HSE06 gives SnNb (space group P213, cubic) a conventional cell volume of 159.2 Å³ and a number of formula units Z of 4.